First-principles data

DFT (r2SCAN) run on Au2SiSe3 (space group Cc, no. 9) (remark: without LO-TO splitting) finished: maximum zone-center phonon frequency (no LO-TO splitting) = 451 cm^-1
DFT (PBEsol) run on CdSnAsSb (space group Cc, no. 9) (remark: without LO-TO splitting) finished: maximum zone-center phonon frequency (no LO-TO splitting) = 214 cm^-1
DFT (r2SCAN) run on SrTiTeO6 (space group P312) (remark: without LO-TO splitting) finished: maximum zone-center phonon frequency (no LO-TO splitting) = 696 cm^-1
PET-OMAD-S (machine-learned potential) run on Nb6W (space group R-3, no. 148) (remark: without LO-TO splitting) finished: maximum zone-center phonon frequency (no LO-TO splitting) = 193 cm^-1
MACE-MPA-0 (machine-learned potential) run on Y3Au (space group Cmcm, no. 63) (remark: without LO-TO splitting) finished: maximum zone-center phonon frequency (no LO-TO splitting) = 127 cm^-1
DFT (r2SCAN) run on CaGa2S4 (space group Cccm, no. 66) (remark: without LO-TO splitting) finished: maximum zone-center phonon frequency (no LO-TO splitting) = 414 cm^-1
PET-OMat-S (machine-learned potential) run on Ni5Al6 (space group Immm, no. 71) (remark: without LO-TO splitting) finished: maximum zone-center phonon frequency (no LO-TO splitting) = 370 cm^-1
hybrid DFT (HSE06) run on α-Mg2V2O7, under uniaxial strain of -1% in the [010] direction (remark: without LO-TO splitting) finished: maximum zone-center phonon frequency (no LO-TO splitting) = 1037 cm^-1
DFT (PBEsol) run on HfZr4In (space group P4/mmm, no. 123) (remark: without LO-TO splitting) finished: maximum zone-center phonon frequency (no LO-TO splitting) = 177 cm^-1
DFT (r2SCAN) run on NaCuC2 (space group P4/mmm, no. 123) (remark: without LO-TO splitting) finished: maximum zone-center phonon frequency (no LO-TO splitting) = 1998 cm^-1
DFT (PBEsol) run on Tl2SCl4IBr (space group I4mm, no. 107), lattice parameters set to Cs2SCl4IBr values (remark: without LO-TO splitting) finished: maximum zone-center phonon frequency (no LO-TO splitting) = 319 cm^-1
DFT (PBEsol) run on BaAs2B2O7 (space group R32, no. 155) (remark: without LO-TO splitting) finished: maximum zone-center phonon frequency (no LO-TO splitting) = 1180 cm^-1